Computed values

When tetragonal Hf5Au3 (P4/mmm, #123) is calculated with r2SCAN, the conventional cell volume (Z = 1) is 160.5 Å³.